Li8SnO6 (space group R-3) was studied in SevenNet-0 (machine-learned potential), where its conventional cell volume (hexagonal axes, 45 atoms) equals 409.5 Å³ and its volume per atom equals 9.101 Å³.

ZnCdMgS$_{3}$ (space group P6$_{3}$mc, No. 186) was studied in r2SCAN, where its conventional cell volume equals 270.1 Å³ and its number of atoms in the cell equals 12.

Within RPBE, MoP (space group P-6m2) is found to have a conventional cell volume (Z = 1) of 29.54 Å³.

Mn$_{3}$P (space group I$\bar{4}$, No. 82) was studied in r2SCAN (remark: doubtful), where its conventional cell volume equals 413.6 Å³, its number of formula units Z equals 8 and its volume per atom equals 12.92 Å³.

ZrCdO$_{3}$ (space group R32, No. 155) was studied in MACE-MPA-0 (machine-learned potential), where its conventional cell volume (hexagonal axes, Z = 6) equals 417.2 Å³.

Within r2SCAN, In$_{2}$Ir (space group Fddd, No. 70) is found to have a conventional cell volume (48 atoms) of 958.4 Å³ and a volume per atom of 19.97 Å³.

Au$_{2}$Hf (space group P6/mmm, No. 191) was studied in HISS, where its conventional cell volume (3 atoms) equals 54.93 Å³.

Within PET-OMat-S (machine-learned potential), V$_{2}$TiHfO$_{8}$ (space group Pm, No. 6) is found to have a conventional cell volume of 212.7 Å³ and a number of formula units Z of 1.

IrAg2Cu3 (space group P2/m) was studied in HSE12s, where its conventional cell volume equals 85.22 Å³ and its number of atoms in the cell equals 6.

In$_{3}$Sc$_{6}$PN$_{2}$ (space group C2/m, No. 12) was studied in r2SCAN+SOC, where its conventional cell volume (24 atoms) equals 447.4 Å³.

Bi$_{3}$RhRb (space group I4mm, No. 107) was studied in r2SCAN+rVV10, where its conventional cell volume equals 293.7 Å³ and its number of formula units Z equals 2.

MgBeSe$_{2}$ (space group P$\bar{4}$m2, No. 115) was studied in r2SCAN, where its conventional cell volume (Z = 1) equals 85.90 Å³ and its volume per atom equals 21.48 Å³.

Al$_{3}$GaP$_{4}$ (space group Cm, No. 8) was studied in PBEsol, where its conventional cell volume equals 325.7 Å³ and its number of formula units Z equals 2.

BeNaP (space group P$\bar{6}$m2, No. 187) was studied in r2SCAN, where its conventional cell volume equals 52.00 Å³ and its number of atoms in the cell equals 3.

Within PET-OMAD-S+D3(BJ) (machine-learned potential), SnPbAs$_{2}$ (space group R3m, No. 160) is found to have a conventional cell volume (hexagonal axes) of 377.9 Å³ and a number of formula units Z of 3.

Pb$_{3}$MgS$_{2}$Se$_{2}$ (space group R3m, No. 160) was studied in r2SCAN, where its conventional cell volume (hexagonal axes, 24 atoms) equals 618.6 Å³.

Mg$_{5}$S$_{2}$Se$_{3}$ (space group Imm2, No. 44) was studied in PET-MAD-S 1.6 (machine-learned potential), where its conventional cell volume equals 497.0 Å³ and its number of formula units Z equals 2.

Within PBEsol, L12 NbRu3 (space group Pm-3m) is found to have a conventional cell volume (4 atoms) of 56.97 Å³.

Within HSE06, SnRu$_{2}$MnSc$_{2}$ (space group C2/m, No. 12) is found to have a conventional cell volume (12 atoms) of 202.3 Å³ and a volume per atom of 16.86 Å³.

ScTaO4 (space group Cmc21) was studied in PBEsol, where its conventional cell volume equals 303.2 Å³ and its number of atoms in the cell equals 24.

Li$_{5}$PO (space group P4/mmm, No. 123) was studied in HSE06, where its conventional cell volume (7 atoms) equals 76.53 Å³ and its volume per atom equals 10.93 Å³.

Ag$_{4}$CaLi$_{2}$ (space group I4/mmm, No. 139) was studied in r2SCAN, where its conventional cell volume (Z = 2) equals 268.4 Å³.

ZnMoO$_{4}$·H$_{2}$O (space group C2/c, No. 15) was studied in r2SCAN, where its conventional cell volume equals 430.9 Å³ and its number of atoms in the cell equals 36.

Within r2SCAN, Cu$_{3}$Cd$_{3}$TeS$_{3}$Se$_{2}$ (space group Cm, No. 8) is found to have a conventional cell volume of 559.1 Å³, a number of atoms in the cell of 24 and a volume per atom of 23.30 Å³.